Computed values

compound, symmetry, functional, flat-lens zone efficiency at λ = 633 nm [%]
MgZnSeS, P3m1, "Meep, on r²SCAN with the gap of HSE06", 43.9
MgGe₂B₁₂, Pnma, "Meep, on r²SCAN+rVV10 with the gap of HSE06", 79